Simulation summary

## HfAl2Si (space group I-4m2, #119)
PBEsol results
remark: doubtful
free-carrier plasma energy in the c direction: 3.101 eV